{"compound": "CsAgPaSe₃", "space_group": "No. 63", "method": "r2SCAN+rVV10", "Pa-projected spin moment magnitude from a calculation with spin-orbit coupling [μB]": 0.91}